Calculated properties

Formula  Space group  System  Functional  Remark  Result
cubic zinc beryllium oxide ZnBe26O27  F-43m, no. 216  -  HSE06 hybrid DFT  -  calculated band gap 8.3 eV
CdSnAsP  I212121  -  HSE06 hybrid DFT  -  calculated band gap 0.7 eV
manganese iron germanide MnFe2Ge  -  (110) film, ca. 8 Å thick, outermost iron exchanged for cobalt  HSE06 hybrid DFT  doubtful  work function 4.4 eV
UZr2F12  C2/m  -  r2SCAN+U  -  volume 13 Å³ per atom
monoclinic zirconium vanadium tungsten nitride Zr4VWN6  C2/m, no. 12  -  AM05  not the ground state; doubtful: it includes the strain energy of another functional's geometry  energy of mixing from Zr2VN3 and Zr2WN3 in the Immm structure -11.16 meV/atom
Ba2ZnSb2  Ibam  -  r2SCAN+rVV10  -  elastic constant (C44) 12.1 GPa; elastic constant (C55) 18.5 GPa; elastic constant (C66) 15.8 GPa
hexagonal silicon carbide (SiC)  P6_3mc, no. 186  point defect B(Si), 2b site at fractional coordinates 1/3, 2/3, 0.06, optimal growth conditions for forming this defect  r2SCAN with HSE06 band edges  further charges may be stable  formation energy with Fermi level in mid gap 1.51 eV
rhombohedral francium potassium aluminum fluoride Fr2KAl3F12  R-3m, no. 166  -  r2SCAN meta-GGA  -  field gradient Vzz (Fr) -11.2 ×10²¹ V/m²; field gradient's asymmetry (Fr) 0.00; field gradient Vzz (K) 0.29 ×10²¹ V/m²; field gradient's asymmetry (K) 0.00; quadrupole coupling size (K) 0.417 MHz; highest NQR line (K) 0.208 MHz
orthorhombic scandium(III) sulfide (Sc2S3)  Fddd, no. 70  gap: G0W0, wavelength: 589, thickness: 500  r2SCAN with independent particles and G0W0's gap, where absorption reaches 1 per μm  0.75 eV above the gap  photon energy at which absorption reaches 1 per μm 3.25 eV
stibnite (antimony sulfide)  -  point defect V(Sb), Wyckoff site 4c, atomic coordinates 0.03, 0.25, 0.17  r2SCAN+rVV10 with HSE06 band edges  -  transition level above valence band (+3/+2) 0.15 eV; transition level below conduction band (+3/+2) 1.68 eV; transition level above valence band (+2/+1) 0.27 eV; transition level below conduction band (+2/+1) 1.56 eV; transition level above valence band (+1/-3) 0.73 eV; transition level below conduction band (+1/-3) 1.09 eV
clinopyroxene ZnSiO3  C2/c  Si on Zn's site, site 4e at 0 0.77 0.25, in the growth that favours it most  r2SCAN with HSE06 band edges  further charges may be stable  formation energy with Fermi level in mid gap 0.15 eV
tetragonal intermetallic Zr3Tc2Al  P4/mmm, no. 123  -  r2SCAN meta-GGA  -  states at the Fermi level 0.45 per eV per atom